Formula & Symmetry & Case & Functional & Remark & Result \\
\hline
BaB2Se6 & Cmce & F on Se's site, site 16g at 0.21 0.19 0.59 & HSE06 & further charges may be stable & transition level above valence band (+1/-1) 0.89 eV; transition level below conduction band (+1/-1) 1.82 eV \\
Ti2AuGa & P4/mmm & - & r2SCAN & - & mean Bader charge (Ti) 1.19 e; mean Bader charge (Au) -1.28 e; mean Bader charge (Ga) -1.09 e \\
GaCuPtMn & F-43m & - & r2SCAN & - & net magnetic moment 1.01 μB per atom \\
Pd12VY3 & P4/mmm & v(Pd) (q = 0) (site 5 of 5), calculated in a cell of 32 atoms & PBEsol & - & density of states within about 0.4 eV of the Fermi level 0.524 states/eV per atom \\
SnCeNa2Cl8 & P2/m & - & r²SCAN+rVV10 & - & states at the Fermi level per eV per atom of its element (Ce 5d) 0.087; states at the Fermi level per eV per atom of its element (Ce 4f) 4.72; states at the Fermi level per eV per atom of its element (Sn 5s) 0.93; states at the Fermi level per eV per atom of its element (Sn 5p) 0.004; states at the Fermi level per eV per atom of its element (Cl 3p) 0.16 \\
TiTaMoIr & F-43m & - & HSE06 & - & density of states within about 0.2 eV of the Fermi level 0.173 states/eV per atom; mean Fermi velocity 4.656 10⁵ m/s \\
Nb7Rh & R-3m & - & r2SCAN & - & mean interband ε2 from 800 to 2500 nm 60 \\
Be in place of Ga at the interface of NiAl(001) on GaAs(001) & - & 1.56×10¹⁴ per cm² & HSE06 & a lone dopant may differ; an idealized interface; the same calculation in r2SCAN failed its lab check on Si and Ge & energy relative to the main interface site (in place of Ga, in the interior of GaAs) 0.54 eV; energy relative to the main interface site (in place of Ga, in the fourth atomic layer of GaAs) 0.19 eV; energy relative to the main interface site (in place of Ga, in the second atomic layer of GaAs) 0.00 eV \\
FrV(PO4)2 & C2/m & - & r²SCAN+U & - & energy above hull 21 meV/atom; density 4.05 g/cm³; formation energy with spin-orbit coupling -2.420 eV/atom \\
Sn3Pt2RuLa3 & P-62m & - & r2SCAN & - & resistivity times mean free path along worst axis 23.8 ×10⁻¹⁶ Ω m² \\
WTaGeSi3 & P4mm & +1.6% (100) biaxial strain, out-of-plane dimension fixed & r2SCAN & - & lowest optical phonon at the zone centre (negative if imaginary) 132.4 cm⁻¹ \\
RbCsSb2STe3 & P1 & - & r2SCAN & - & volume 43.2 Å³ per atom \\
CuAgTl2Cl4 & I-42m & - & r²SCAN+rVV10 & - & nearest neighbours (Cu–Cl) 2.36 Å; nearest neighbours (Ag–Cl) 2.61 Å; nearest neighbours (Tl–Cl) 3.16 Å \\
W2Co5Ir5 & Pmma & 2 + 2 superlattice & PBEsol & - & mean distance from Co to its 12 nearest neighbours 2.583 Å \\
ScCdRbS3 & P2_1/m & - & r²SCAN+rVV10 & - & field gradient Vzz (Sc) 1.59 ×10²¹ V/m²; field gradient's asymmetry (Sc) 0.85; quadrupole coupling size (Sc) 8.48 MHz; highest NQR line (Sc) 1.68 MHz \\
AlPd2Ba & P6_3/mmc & - & r2SCAN & - & colour CIELAB (L*) 74; colour CIELAB (a*) 4; colour CIELAB (b*) 4; colour CIELAB (C*) 5 \\
AgRbSe4 & P2_12_12_1 & Sb(Se), 4a site at (0.14, 0.36, 0.82) & r²SCAN+rVV10 with HSE06 band edges & - & transition level above valence band (+1/0) 0.55 eV; transition level below conduction band (+1/0) 1.40 eV; transition level above valence band (0/-1) 1.12 eV; transition level below conduction band (0/-1) 0.82 eV \\
TiAl3 & I4/mmm & Al 2p core level, reference: aluminium, in space group 225 & r2SCAN & - & binding energy from the Fermi level 72.13 eV; binding energy shift -0.57 eV; initial state part of the shift -0.77 eV; screening part of the shift 0.20 eV \\
Ga2AuCu2 & C2/m & - & r2SCAN & - & absorption of a small sphere in water (400 to 700 nm) 15 μm²/μm³; absorption of a small sphere in water (700 to 1350 nm) 2.9 μm²/μm³ \\
GaNi3Sc3 & Cmcm & - & r2SCAN & - & volume 16.0 Å³ per atom \\
I-42d CdSnP2(100)/F-43m BeTe(100) interface, coincidence cell 2 & - & - & r²SCAN+rVV10 & - & work of separation 2.30 J/m²; shortest distance across 2.11 Å \\
rocksalt SrO & Fm-3m & Fe(Sr), at the chemical potential limit most favorable to the defect & r²SCAN with HSE06 band edges & - & formation energy with Fermi level at valence band top (charge 0) 1.69 eV; formation energy with Fermi level at valence band top (charge -1) 6.03 eV; formation energy with Fermi level at valence band top (charge -2) 10.92 eV \\
GaCd2CuSe4 & I-4 & -3.6% (110) biaxial strain, out-of-plane dimension fixed & SevenNet-l3i5 (machine-learned potential) & - & energy relative to the unstrained cell 26.06 meV/atom; mean in-plane stress, positive in tension -4.788 GPa \\
Zr6Rb2O13 & C2/m & - & HSE06 & - & computed band gap 6.05 eV \\
CoFe4Ge2 & R-3m & - & RPA@PBEsol & doubtful: it includes the strain energy of another functional's geometry & formation energy -0.05 eV per atom \\
SrMg2Sn & P4/nmm & - & r2SCAN & - & formation energy -0.38 eV per atom \\
TaLaON2 & Fmmm & - & r2SCAN & has imaginary modes & electronic permittivity 10.1; refractive index 3.17; birefringence 0.651; reflectance below the gap 0.271; electronic polarisability 11.8 Å³ per formula unit; highest polar longitudinal frequency 748 cm-1 \\
Al2NaRbCl8 & R-3 & - & r²SCAN+rVV10 & - & formation energy -2.05 eV per atom \\
alpha-Al2O3 & R-3c & C on Al's site next to Zr on Al's site & HSE06 & C_Al–Zr_Al(-4) has rearranged away from the named sites; the host may rearrange around C_Al–Zr_Al(-4) & net spin moment (charge -4) 0 μB \\
SrCsCl3(100) & P4/mbm & 3.9-Å-thick slab & BLYP & - & surface electron affinity 1.31 eV \\
InCuTi(010) & Cmcm & TiIn termination above Cu & r2SCAN & - & outer atoms move out from slab middle (In) 0.16 Å; outer atoms move out from slab middle (Ti) -0.10 Å \\
MgCdO2 & Pmmn & - & r²SCAN with spin–orbit coupling & - & valence spin splitting 0.00 meV; valence spin splitting coefficient α 0.00 eV Å; conduction spin splitting 0.00 meV; conduction spin splitting coefficient α 0.00 eV Å \\